First-principles data

* SrRuO3 (I4/mcm), dilute Co solute: r²SCAN (remark: it replaces Ru) ΔH$_{sol}$ at saturation -0.17 eV, solute-induced volume change -1.1 Å³ per solute atom, impurity magnetic moment 2.6 Bohr magnetons
* intermetallic Ba$_3$Ag$_2$Al$_4$ (No. 12): r²SCAN barium 5d density of states at the Fermi energy per eV per barium atom 0.76, silver 4d density of states at the Fermi energy per eV per silver atom 0.063, aluminum 3p density of states at the Fermi energy per eV per aluminum atom 0.69
* CsMgBeCl5 (P1): HSE transverse elastic wave velocity in the polycrystal 1.397 km s⁻¹, Debye temperature Θ$_D$ from the average sound velocity 147.2 K
* BaAu2F8 (I422): HSE calculated band gap 4.53 eV
* potassium tetrachloroplatinate(II) (K2PtCl4) (P4/mmm), n-type conduction: HSE06+SOC Seebeck coefficient α for a doping density of 1e+18/cm³ at 900 K -675 μV K⁻¹, Seebeck coefficient α for a doping density of 1e+19/cm³ at 900 K -477 μV K⁻¹, Seebeck coefficient α for a doping density of 1e+20/cm³ at 900 K -282 μV K⁻¹, Seebeck coefficient α for a doping density of 1e+21/cm³ at 900 K -106 μV K⁻¹
* silver cadmium aluminum telluride (AgCdAlTe$_3$) (No. 8): HSEsol (remark: without LO-TO splitting) highest phonon wavenumber at q = 0 (without LO–TO splitting) 338 cm^-1
* CaCu2O3 (Pmmn): r²SCAN Ca RMS displacement per axis at 0 K 0.049 Å, Cu RMS displacement per axis at 0 K 0.042 Å, O RMS displacement per axis at 0 K 0.059 Å
* Ti(SeO3)2 (P21/c): r²SCAN bulk modulus of elasticity 37.2 GPa
* BaCuScSe3 (Cmcm), (100) surface, ending in BaCuScSe3 over BaCuScSe3, from the bulk band edges: r²SCAN surface ionization potential (IP) 4.08 eV
* InSbSe$_4$ (No. 12): rVV10 calculated band gap 0.00 eV
* intermetallic Nb$_5$Al (No. 65): SevenNet-l3i5 (machine-learned potential) volume 18.0 Å³/atom
* intermetallic La$_2$PdPt$_4$Al$_3$ (No. 115): r²SCAN Pt–Al nearest-neighbor distance 2.49 Å, Pd–Pt nearest-neighbor distance 2.71 Å, La–Pt nearest-neighbor distance 3.09 Å
* Sr2LaTa3O11 (Immm), holes: HSE06+SOC Seebeck coefficient α for a doping density of 1e+18/cm³ at 900 K 782 μV K⁻¹, Seebeck coefficient α for a doping density of 1e+19/cm³ at 900 K 584 μV K⁻¹, Seebeck coefficient α for a doping density of 1e+20/cm³ at 900 K 387 μV K⁻¹, Seebeck coefficient α for a doping density of 1e+21/cm³ at 900 K 201 μV K⁻¹
* intermetallic Fe$_2$Al$_5$ (No. 194): r²SCAN plasma frequency 0.45 eV, root mean square (RMS) electron velocity on the Fermi surface 1.41 ×10⁵ m/s, ρ$_0$ × λ 377 ×10⁻¹⁶ Ω m², minimum plasma frequency 0.44 eV, largest principal value of ω$_p$ 0.46 eV, resistivity–mean free path product along the best axis 377 ×10⁻¹⁶ Ω m²
* titanium indium tin nitride (Ti$_4$InSnN$_2$) (No. 187): r²SCAN shear modulus G 85.1 GPa, E-modulus 215 GPa, Poisson's ratio 0.26, theoretical density 6.58 g/cm3, bulk modulus of elasticity 150 GPa, universal elastic anisotropy (A$_U$) 0.15
* Nb$_4$GeC$_2$N (No. 187): r²SCAN imaginary part of the interband dielectric function at 0.5 eV 72, imaginary part of the interband dielectric function at 0.75 eV 46, imaginary part of the interband dielectric function at 1 eV 44, imaginary part of the interband dielectric function at 1.25 eV 25, imaginary part of the interband dielectric function at 1.5 eV 19, imaginary part of the interband dielectric function at 2 eV 20
* rubidium sulfide (Rb$_2$S$_2$) (No. 71): r²SCAN+rVV10 and r²SCAN electron Fröhlich coupling constant 3.02, polaron binding energy for electrons 69 meV, conduction-band polaron mass 1.3 m₀, hole–LO-phonon Fröhlich coupling α$_h$ 5.23, hole polaron binding energy 124 meV, effective mass of the hole polaron 10 m₀
* WFe2Ni (I-4m2): r²SCAN tungsten 5d density of states at the Fermi energy per eV per tungsten atom 0.46, iron 3d density of states at the Fermi energy per eV per iron atom 0.65, nickel 3d density of states at the Fermi energy per eV per nickel atom 0.29
* tungsten ruthenium nickel silicide (WRuNiSi$_3$) (No. 160): GGA-PBEsol Hill shear modulus 58.52 GPa, isotropic Young's modulus in the Voigt–Reuss–Hill (VRH) scheme 159.7 GPa, elastic stiffness coefficient c$_{11}$ 271.3 GPa, elastic stiffness coefficient c$_{12}$ 147.4 GPa, elastic stiffness coefficient c$_{13}$ 152.1 GPa
* LiGeVO5 (P21/m): r²SCAN formation energy from the elements -2.21 eV atom⁻¹
* niobium oxide (NbO) (No. 166): GGA-PBEsol calculated band gap 0.00 eV; vs lab value: NbO (phase not stated): band gap = 0 eV (a metal, no gap)
* Au$_2$AsP$_2$ (No. 12): r²SCAN volume-normalised absorption cross-section of a small spherical particle in water over 400–700 nm 9.3 μm²/μm³, volume-normalised absorption cross-section of a small spherical particle in water over 700–1350 nm 1.9 μm²/μm³
* intermetallic Ba$_3$SrAu (No. 8): r²SCAN plasma frequency 1.21 eV, root mean square (RMS) electron velocity on the Fermi surface 2.02 ×10⁵ m/s, ρ$_0$ × λ 75.0 ×10⁻¹⁶ Ω m², minimum plasma frequency 0.91 eV, largest principal value of ω$_p$ 1.37 eV, resistivity–mean free path product along the best axis 62.8 ×10⁻¹⁶ Ω m²
* ordered Hf$_{0.5}$Ti$_{0.5}$Nb (110) (No. 216): r²SCAN surface energy 1.97 J/m^2